PET-MAD-S 1.6 (machine-learned potential) predicts that K₃GeSe₃ (space group C2/m) has a unit cell volume (28 atoms) of 889.0 Å³.
DFT-r2SCAN gives Ga₃CuSm (space group I4mm) a unit cell volume of 180.1 Å³ and a number of atoms in the cell of 10.
r2SCAN+rVV10 predicts that Zn₁₆PtY₂ (space group R3m) has a volume of the unit cell (hexagonal axes, Z = 3) of 869.8 Å³.
DFT-HSE06 gives CaS₂ (space group Immm) a unit-cell volume of 141.2 Å³ and a number of atoms in the cell of 6.
DFT-r2SCAN predicts that ZrRb₂BrCl₅ (space group I4mm) has a volume of the unit cell (18 atoms) of 547.2 Å³ and a volume per atom of 30.40 Å³.
r2SCAN+rVV10 predicts that HgOsCl5 (space group P-1) has a cell volume of 354.8 Å³ and a number of atoms in the cell of 14.
DFT-PBEsol predicts that Sc2Co (space group I4/mcm) has a volume of the conventional unit cell of 214.2 Å³ and a number of atoms in the cell of 12.
DFT-r2SCAN predicts that CuAgSiTe₃ (space group Cc) has a unit cell volume of 673.7 Å³ and a number of atoms in the cell of 24.
DFT-r2SCAN predicts that Cu₄AsN₇ (space group R3) has a volume of the conventional unit cell (hexagonal axes) of 404.6 Å³ and a number of formula units Z of 3.
BEEF-vdW gives WSiGe (space group P3₂12) a unit cell volume of 130.4 Å³ and a number of formula units Z of 3.
DFT-r2SCAN predicts that SnNi₂PtSc₄ (space group R3̄m) has a volume of the unit cell (hexagonal axes, Z = 3) of 429.2 Å³.
DFT-PBEsol predicts that YAg₂Te₂F (space group Cmmm) has a conventional cell volume (12 atoms) of 300.7 Å³.
SevenNet-0 (machine-learned potential) predicts that ZnCd₂CuO₄ (space group Pm) has a unit-cell volume (Z = 1) of 114.3 Å³ and a volume per atom of 14.29 Å³.
r2SCAN+rVV10 gives NbS₃-I a unit cell volume of 307.4 Å³ and a number of atoms in the cell of 16.
PET-MAD-S 1.6 (machine-learned potential) predicts that AuInSb₂ (space group P3m1) has a cell volume V of 127.3 Å³, a number of atoms in the cell of 4 and a volume per atom of 31.84 Å³.
DFT-r2SCAN predicts that alpha-AlCaNaF₆ has a volume of the conventional unit cell (72 atoms) of 910.8 Å³.